According to r2SCAN, tetragonal Dy1 Mn2 Si2 (I4/mmm) has an energy above the convex hull of 0.0 meV atom⁻¹, a DOS at the Fermi level of 0.38 per eV per atom, a bare electronic specific heat coefficient γ of 4.45 mJ/(mol K²), a mass per unit volume of 6.94 g/cm3 and a net magnetic moment excluding 4f moments of 0.00 μB per formula unit.